DFT results

According to r²SCAN+rVV10, Rb3Rh2Br9 in #194 has an effective mass of conduction electrons within the a–b plane of 1.4 m0 and an electron m* (∥ c) of 1.1 m0. According to PBEsol+DMFT, Ni5Ge in #12 (+1% equibiaxial strain in (100)) has a largest lasting magnetic moment of any d shell in the paramagnetic regime of 0.212 μ_B, a maximum equal-time d-shell moment of 1.023 μ_B and a m*/m_band of 1.807. According to r²SCAN+U shifted to the HSE06 gap, SrCaMn2O6 in Cmmm has a long-wavelength refractive index of 2.60, a high-frequency dielectric constant of 6.77, an index of refraction n for 589 nm light of 2.99, a Δn(λ → ∞) of 0.062, a birefringence at 589 nm of 0.164 and a direct absorption onset at α = 1 μm⁻¹ of 2.44 eV. At the HSE06 level, TiSb3(PO4)6 in R3 shows a largest absolute integrated magnetization in any Sb atomic sphere of 0.20 μ_B. At the r²SCAN+D4 level, AlB2-type magnesium diboride shows a C33 of 286 GPa, a C44 of 78.9 GPa and a C66 of 202 GPa. According to r²SCAN+SOC, electrons in MgIn2SnAs4 in I-42m (remark: The undoped crystal's own electrons and holes change the coefficient by 10 μV/K or more up to 10¹⁸ per cm³ at 900 K, and the second set's often at heavier doping and lower temperature too. Those values hang on the gap, and on giving electrons and holes the same relaxation time. r2SCAN usually makes a gap too narrow. HSE06 gives these bands a gap of 0.85 eV) has a thermopower S with 1e+18 carriers/cm³ at 600 K of -229 uV/K and a thermopower S with 1e+19 carriers/cm³ at 600 K of -90 uV/K. At the r²SCAN level, Na2Ag3Zn in R-3m shows a partial DOS of Ag 4d states at E_F per eV and Ag atom of 0.035 and a partial DOS of Zn 3d states at E_F per eV and Zn atom of 0.004. According to r²SCAN+rVV10, the (010) surface of Ca5Se4S in Immm (ending in Ca5Se4S over Ca5Se4S) has an E_surf of 0.6 J m⁻². According to r²SCAN+rVV10, Cs2LiP in Cmcm has an average Bader charge of Cs of 0.66 e, an average Bader charge of Li of 0.84 e and an average Bader charge of P of -2.16 e. At the r²SCAN level, TlIn3S5 in #12 (T/K = 300) shows a median heat-carrier speed in the most thermally conductive direction of 1.2 km/s and a median relaxation time τ of the heat carriers in the direction of maximum thermal conductivity of 1.7 ps. According to r²SCAN, YAu in #63 has a frequency-pressure slope of the highest phonon mode of 3.9 cm-1/GPa, a mode Grüneisen parameter γ(ω_max) of 2.20, a minimum mode Grüneisen parameter for frequencies at or above 50 cm-1 of 1.3 and a K of 88 GPa. At the HLE17 level, Ag substituting for Ta in Ta2N in P-31m (1 in 18) shows a density of states N(E) averaged over approximately E_F ± 0.4 eV of 0.393 states/eV per atom. According to SevenNet-l3i5 (machine-learned potential), CrAsS2 in C2/m (remark: doubtful: it relaxed to a cell whose proportions differ from the given one's by over 8%) has a Debye temperature derived from elastic moduli of 335.7 K. At the r²SCAN+rVV10 level, C14H10Li2O6 in #14 shows an elastic tensor component C11 of 87.8 GPa, an elastic tensor component C12 of 9.7 GPa, an elastic tensor component C13 of 17.6 GPa, an elastic tensor component C22 of 24.4 GPa, an elastic tensor component C23 of 17.3 GPa and an elastic tensor component C33 of 34.1 GPa. At the r²SCAN level, Eu2(C2O4)(HPO3)2·4H2O in #2 shows a shear modulus of 21.2 GPa, an E-modulus of 54.3 GPa, a lateral contraction ratio ν of 0.28, a D_calc of 3.20 g/cm3, a bulk modulus under hydrostatic loading of 35.2 GPa and a universal anisotropy factor A_U of 2.2. According to PBEsol, NbWSiP in #44 has a lowest zone-center optical phonon frequency (negative if imaginary) of 165.8 cm^-1.